Calculated properties

tin(II) oxide (SnO) (#31) was studied in r²SCAN, where its Kurtz–Perry effective second-harmonic generation coefficient d_KP equals 9.09 pm/V, its largest second-harmonic generation d coefficient for all-parallel polarisations equals 16.1 pm/V and its Miller's rule coefficient Δ equals 0.060 pm/V.